Computed values

We ran r2SCAN+rVV10 on Ra₃SeS₂ [P-3m1] and found that its m_e* is 0.45 m0.

When Mo₂Fe₅AlB₂ [P4/mbm] is calculated with DFT (r2SCAN), the E_f is -0.12 eV/atom.

We ran DFT (r2SCAN) on lithium gadolinium tetraphosphate [C2/c] and found that its J_s is 0.36 T.

We ran hybrid DFT (HSE06) on the Ge_Zr-Al_Zr complex in monoclinic zirconia (remark: the host may rearrange around Al_Zr–Ge_Zr(+1); the host may rearrange around Al_Zr–Ge_Zr(+2)) and found that its E(+2/+1) - E_VBM is 0.40 eV and its E_CBM - E(+2/+1) is 4.81 eV.

We ran DFT (r2SCAN) on Ag₂MgGeTe₄ [I-42m] and found that its E_f is -0.32 eV/atom.

When Ni(C₂H₈N₂)(C₂O₄) [C2/m] is calculated with r2SCAN+rVV10, the area-normalized exfoliation energy is 32.9 meV/Å², the energy per atom required to isolate a layer from the bulk is 66 meV per atom, the ionisation energy I of the free-standing layer is 5.59 eV, the depth of the monolayer conduction band minimum below the vacuum level is 2.74 eV and the monolayer thickness between outermost atomic centers is 2.69 Å.

When CsYVCl₆ [P312] is calculated with r2SCAN+U+rVV10, the V atomic magnetic moment μ(V) is 2.50 μB.

When Mg₃CrN₄ [I-42m] is calculated with r2SCAN+rVV10, the mass density is 3.15 g/cm^3, the E_compound − E_competing phases is 40 meV per atom and the E_coh is 4.42 eV/atom.

We ran WC on BaWPO6 [P312] and found that its electronic DOS in a window of about ±0.2 eV centered on the Fermi energy is 0.329 states/eV per atom.

When C₅H₁₇N₂NaO₁₁P₂ [P-1] is calculated with r2SCAN+rVV10, the C 2p orbital occupancy per atom is 2.8, the band center ε_2p − E_VBM of occupied C states is -5.09 eV, the P 3p orbital occupancy per atom is 1.4, the band center ε_3p − E_VBM of occupied P states is -5.42 eV, the O 2p orbital occupancy per atom is 5.0 and the band center ε_2p − E_VBM of occupied O states is -3.38 eV.

When Pd₃Sn₂As [Cmc2₁] is calculated with DFT (r2SCAN), the mean net atomic charge of Pd from Bader analysis is -0.41 e, the mean net atomic charge of Sn from Bader analysis is 0.64 e and the mean net atomic charge of As from Bader analysis is -0.05 e.

When Ca₂PdAu [P2₁/m] is calculated with DFT (r2SCAN), the ρλ along the worst axis is 30.5 ×10⁻¹⁶ Ω m².